## CaY2Co2 (R-3m)
r²SCAN results
unit cell volume (hexagonal axes, 15 atoms): 403.6 Å³

## CoNi$_5$Si$_3$ (Amm2)
GGA-PBEsol results
unit cell volume (18 atoms): 190.7 Å³

## IrTe$_6$I$_3$ (R-3c)
LDA results
unit cell volume (hexagonal axes): 1945 Å³
number of formula units Z: 6
volume per atom: 32.42 Å³

## Ta$_2$Al$_3$Pb (Fmmm)
r²SCAN results
unit cell volume (24 atoms): 532.5 Å³
volume per atom: 22.19 Å³

## titanium oxyfluoride (C2/c)
GGA-PBEsol results
unit cell volume (Z = 4): 201.9 Å³

## NaCuH$_2$S$_2$ (C2)
GGA-PBEsol results
unit cell volume: 224.2 Å³
number of formula units Z: 2

## wulfenite (lead molybdate)
PET-OMat-S (machine-learned potential) results
unit cell volume: 372.3 Å³
number of formula units Z: 4

## Y$_2$MnCo$_3$ (C2/m)
r²SCAN results
unit cell volume (Z = 2): 195.7 Å³

## CaCl4 (P-1)
r²SCAN results
unit cell volume (Z = 2): 265.7 Å³

## Hf$_3$SnC (Pm-3m)
MS0 results
unit cell volume (5 atoms): 89.57 Å³

## BaPtAu$_4$ (Cmmm)
HSE12s results
unit cell volume: 259.6 Å³
number of atoms in the cell: 12
volume per atom: 21.63 Å³

## KSn(SO$_4$)F (P-1)
r²SCAN+rVV10 results
unit cell volume: 253.3 Å³
number of formula units Z: 2

## Ga$_2$Mg$_3$Bi$_3$ (Fmmm)
r²SCAN results
unit cell volume: 793.3 Å³
number of formula units Z: 4

## TaAl3 (Pm-3m)
r²SCAN results
unit cell volume: 62.64 Å³
number of formula units Z: 1

## La$_3$Ni$_6$Zn$_2$ (Im-3m)
r²SCAN results
unit cell volume (44 atoms): 749.8 Å³

## TaW$_4$Nb$_3$ (Cmmm)
revTPSS results
unit cell volume: 264.9 Å³
number of formula units Z: 2

## copper cadmium germanium sulfide (P1)
HSE06 results
unit cell volume (Z = 2): 322.0 Å³
volume per atom: 20.13 Å³

## Ca6Ag5Zn (Cmmm)
r²SCAN results
unit cell volume (Z = 2): 598.6 Å³
volume per atom: 24.94 Å³

## YAuAs$_2$ (P4/nmm)
revTPSS results
unit cell volume (Z = 2): 159.2 Å³

## YURh6B2 (Fm-3m)
GGA-PBE results
unit cell volume: 594.4 Å³
number of formula units Z: 4

## SrPt3Au2 (P6/mmm)
r²SCAN results
unit cell volume (Z = 1): 117.6 Å³
volume per atom: 19.60 Å³

## Sr$_2$Ca$_2$NiFeMo$_2$O$_{12}$ (P2$_1$/c)
r²SCAN results
unit cell volume: 472.8 Å³
number of atoms in the cell: 40

## SmS2 (P21/c)
GGA-PBEsol results
unit cell volume: 243.1 Å³
number of formula units Z: 4

## BaCu$_2$BS$_4$ (I-42m)
r²SCAN results
unit cell volume (Z = 2): 299.5 Å³
volume per atom: 18.72 Å³

## Al2CS (P3m1)
MACE-MPA-0+D3(BJ) (machine-learned potential) results
unit cell volume: 60.88 Å³
number of formula units Z: 1

## Ti$_2$WRuN$_4$ (P-6m2)
SevenNet-l3i5 (machine-learned potential) results
unit cell volume (Z = 1): 84.01 Å³

## tetragonal mercuric oxide
GGA-PBEsol results
unit cell volume: 56.46 Å³
number of atoms in the cell: 4
volume per atom: 14.12 Å³

## erbium disilicide (P6/mmm)
GGA-PBE results
unit cell volume (3 atoms): 56.16 Å³
volume per atom: 18.72 Å³

## olivine cadmium orthogermanate
r²SCAN+D4 results
unit cell volume: 381.4 Å³
number of atoms in the cell: 28
volume per atom: 13.62 Å³

## Zr$_4$RhGa (I422)
HSE06 results
unit cell volume (12 atoms): 237.8 Å³
volume per atom: 19.81 Å³

## Cu$_4$ScInAl$_2$S$_4$Se$_4$ (C2)
r²SCAN results
unit cell volume (32 atoms): 679.7 Å³

## Sr2ZnCoO2Se2 (P3m1)
r²SCAN results
unit cell volume: 162.8 Å³
number of formula units Z: 1